{"formula": "MgSb2", "sg": "I4/mcm", "xc": "PBEsol", "cell volume V (Z = 4) [Å³]": 295.9, "volume per atom [Å³]": 24.65}
{"formula": "Ta3Li2", "sg": "I4/mmm", "xc": "LDA", "cell volume V (10 atoms) [Å³]": 166.7}
{"formula": "PaIr3B2", "sg": "P6/mmm", "xc": "PBEsol", "cell volume V [Å³]": 79.68, "number of atoms in the cell": 6, "volume per atom [Å³]": 13.28}
{"formula": "In2GaN3", "sg": "Immm", "xc": "PBEsol", "cell volume V (12 atoms) [Å³]": 138.9, "volume per atom [Å³]": 11.57}
{"formula": "TaP", "sg": "No. 109", "xc": "LDA", "cell volume V [Å³]": 121.1, "number of formula units Z": 4}
{"formula": "Ca2Hf3O8", "sg": "C2/m", "xc": "r2SCAN", "cell volume V [Å³]": 366.1, "number of formula units Z": 2, "volume per atom [Å³]": 14.08}
{"formula": "PtTe", "sg": "No. 166", "xc": "r²SCAN+rVV10", "cell volume V (hexagonal axes) [Å³]": 275.8, "number of atoms in the cell": 12}
{"formula": "zinc-blende InP", "sg": "F-43m", "xc": "r²SCANh", "cell volume V (8 atoms) [Å³]": 204.7, "volume per atom [Å³]": 25.59}
{"formula": "SnGe8C", "sg": "No. 160", "xc": "PBEsol", "cell volume V (hexagonal axes, Z = 3) [Å³]": 651.5}
{"formula": "Sr2PdSe", "sg": "No. 166", "xc": "PBEsol", "cell volume V (hexagonal axes, Z = 3) [Å³]": 350.9}
{"formula": "Pb3SnSe3Te", "sg": "No. 160", "xc": "r²SCAN+rVV10", "cell volume V (hexagonal axes, 24 atoms) [Å³]": 711.4}
{"formula": "Li2NiIn", "sg": "F-43m", "xc": "r2SCAN", "cell volume V [Å³]": 233.9, "number of formula units Z": 4}
{"formula": "Ga2SbS4", "sg": "I4/m", "xc": "MACE-MPA-0 (machine-learned potential)", "cell volume V (14 atoms) [Å³]": 357.2}
{"formula": "PrNi2P2", "sg": "No. 139", "xc": "r2SCAN", "cell volume V [Å³]": 150.2, "number of atoms in the cell": 10}
{"formula": "anatase-type ZrO2", "xc": "LDA", "cell volume V (Z = 4) [Å³]": 167.0, "volume per atom [Å³]": 13.91}
{"formula": "RuIrAgMo", "sg": "No. 156", "xc": "r2SCAN", "cell volume V (4 atoms) [Å³]": 60.22, "volume per atom [Å³]": 15.06}
{"formula": "zinc blende AlP", "sg": "No. 216", "xc": "GFN1-xTB (tight binding)", "cell volume V [Å³]": 172.0, "number of atoms in the cell": 8, "volume per atom [Å³]": 21.50}
{"formula": "MnPdCoNi5", "sg": "No. 38", "xc": "r2SCAN", "cell volume V [Å³]": 185.1, "number of atoms in the cell": 16}
{"formula": "sphalerite ZnTe", "xc": "r²SCAN-L", "cell volume V (Z = 4) [Å³]": 230.1, "volume per atom [Å³]": 28.76}
{"formula": "K3VO3Se", "sg": "No. 11", "xc": "r2SCAN", "cell volume V (16 atoms) [Å³]": 352.0}
{"formula": "Ag3SbTe4", "sg": "Pm-3m", "xc": "PBEsol", "cell volume V (Z = 1) [Å³]": 202.5}
{"formula": "MgAcGeBr", "sg": "No. 166", "xc": "vdW-DF2", "cell volume V (hexagonal axes, Z = 6) [Å³]": 794.1}
{"formula": "HgSbAs", "sg": "No. 156", "xc": "PBEsol", "cell volume V [Å³]": 74.51, "number of formula units Z": 1}
{"formula": "Sr2Ca6Ni", "sg": "No. 225", "xc": "r2SCAN", "cell volume V [Å³]": 1480, "number of atoms in the cell": 36}
{"formula": "Sn3Si2CGe4", "sg": "No. 5", "xc": "PBEsol", "cell volume V (20 atoms) [Å³]": 442.7}
{"formula": "Tl2ReCl6", "sg": "No. 225", "xc": "PET-OMat-S (machine-learned potential)", "remark": "not the ground state", "cell volume V (Z = 4) [Å³]": 1033, "volume per atom [Å³]": 28.70}
{"formula": "Au2InSnBiSb", "sg": "P-4m2", "xc": "r²SCAN+SOC", "cell volume V [Å³]": 156.9, "number of atoms in the cell": 6}
{"formula": "HfPtGe2", "sg": "P4/nmm", "xc": "r2SCAN", "cell volume V (8 atoms) [Å³]": 136.3}
{"formula": "TiNbCu", "sg": "No. 129", "xc": "r2SCAN", "cell volume V (6 atoms) [Å³]": 92.64}
{"formula": "Sr3Si2B6O16", "sg": "No. 2", "xc": "r2SCAN", "cell volume V [Å³]": 285.7, "number of atoms in the cell": 27}
{"formula": "WNi", "sg": "No. 51", "xc": "r2SCAN", "cell volume V (Z = 2) [Å³]": 52.14}
{"formula": "rhombohedral CsGeBr3", "xc": "PBE+D3", "cell volume V (hexagonal axes) [Å³]": 537.5, "number of atoms in the cell": 15}